Crystal  Space group  Case  Functional  Remark  Result
Li3YBr6  C2/c  -  r2SCAN+rVV10  -  hole mass (at 2° from the normal to the ab plane) 1.0 m_e; hole mass (at 2° from a) 3.8 m_e; hole mass (along b) 4.1 m_e
α-calcium pentafluoroaluminate  C2/c, no. 15  -  r2SCAN  -  hole mass (at 10° from the normal to the bc plane) 5.6 m_e; hole mass (along b) 8.3 m_e; hole mass (at 10° from c) 28 m_e
(010)-oriented orthorhombic ZnIr4B3 surface  Pmmm, no. 47  terminated by half a layer of Ir2B, with Ir2ZnB2 beneath  r2SCAN  -  outer atoms move out from slab middle (Ir) -0.24 Å; outer atoms move out from slab middle (B) -0.72 Å
CaAu2In2  P21/m  -  r2SCAN  -  shear modulus 22.1 GPa; Young's modulus 59.2 GPa; Poisson ratio 0.34; density 9.38 g/cm³; hydrostatic bulk modulus 57.7 GPa; universal anisotropy index 1.1
Pd2Au12AlIn  Cmmm  -  PET-OMAD-S (machine-learned potential)  -  shear modulus (Hill average) 28.17 GPa; Young's modulus (Hill average) 79.81 GPa; highest zone-centre vibration of the computed cell 197.5 cm⁻¹; energy of mixing from PdAu6In and PdAu6Al in the I4/mmm structure 5.065 meV/atom; Poisson's ratio (Hill average) 0.417; longitudinal speed of sound in a polycrystal 3.406 km/s
HgBeTe2  Pmc21  -  r2SCAN+rVV10  -  mean on site force constant (Hg) 72 N/m; mean on site force constant (Be) 89 N/m; mean on site force constant (Te) 120 N/m
a-HfO2 with a Zr3Ru overlayer  -  -  r2SCAN  a learned potential made the glass; this method failed a lab check: effective work function on HfO₂  effective work function 3.450 eV
Rb2MgHF3  Immm  -  r2SCAN shifted to the HSE06 gap  -  onset of direct absorption at 1 per μm 6.75 eV; calculated onset above band gap 0.71 eV; onset of direct absorption at 10 per μm 7.32 eV; direct absorption at 589 nm 0.00 per μm; efficiency of an ideal solar cell 0.5 μm thick by direct absorption 0.0 %
Ca4Mg5Sc  P4/mmm  (110) surface, 10.7 Å film  LDA  doubtful: it includes the strain energy of another functional's geometry  surface energy 0.85 J/m²
TiRhBi  F-43m  -  HSE06  -  lowest optical phonon at the zone centre (negative if imaginary) 185.0 cm⁻¹
cubic Nb2Ga2Cu3CaO12  Pn-3, no. 201  -  r2SCAN  -  bulk over shear modulus 2.00; longitudinal sound speed 7.78 km/s; transverse sound speed 4.26 km/s; mean sound speed 4.75 km/s; Debye temperature 649 K; minimum lattice thermal conductivity 1.9 W/(m K)
cubic NbSc3O  Pm-3m, no. 221  -  r2SCAN  -  absorption of a small sphere in water (400 to 700 nm) 18 μm²/μm³; absorption of a small sphere in water (700 to 1350 nm) 6.4 μm²/μm³